First-principles data

r²SCAN predicts that NbRhSn half-Heusler (for T = 600 K) has an ω at 50% κph accumulation (100 nm grains) of 90 1/cm and an ω at 90% κph accumulation (100 nm grains) of 176 1/cm. r²SCAN gives LiBi intermetallic [Pm-3m] a formation energy per atom of -0.4 eV/atom. HSE gives MoB2O6 [C2] a calculated smallest direct gap of 5.82 eV, a calculated energy gap including spin-orbit interaction of 5.81 eV, a D_calc of 2.14 g/cc and a formation energy with respect to competing phases of 51 meV atom⁻¹. r2SCAN+rVV10 predicts that the strontium gallium arsenide SrGaAs [Pnma] (for T = 300 K) (remark: metallic, and in good metals electrons carry most of the heat; the lattice part leaves out scattering by electrons, so may be too high) has a lattice thermal conductivity along the a axis of 2.8 W/m·K, a κ_lat (b axis) of 4.2 W/m·K and a c-axis lattice thermal conductivity of 2.4 W/m·K. r2SCAN+U predicts that the rubidium manganese oxide Rb3MnO3 [P2_1/c] has a single-crystal elastic constant C46 of 2.4 GPa. r²SCAN gives BaMg2AgAu4 intermetallic [R-3m] an ωp of 4.50 eV, a Fermi velocity vF (rms) of 7.65 ×10⁵ m/s, a ρλ of 19.9 ×10⁻¹⁶ Ω m², an ωp,min of 2.11 eV, a maximum plasma frequency of 5.31 eV and a ρ0λ along the best axis of 14.9 ×10⁻¹⁶ Ω m². r²SCAN predicts that Cu5O4(AsO4)2 [P-1] has an average QTAIM atomic volume of Cu of 8.7 Å^3, an average QTAIM atomic volume of As of 7.9 Å^3 and an average QTAIM atomic volume of O of 13.4 Å^3. r²SCAN gives the strontium silver gallium fluoride SrAg2GaF8 [P2/m] an E_VBM − E_VBM(opposite spin) of 0.27 eV and a spin splitting between the conduction band edges of 2.94 eV.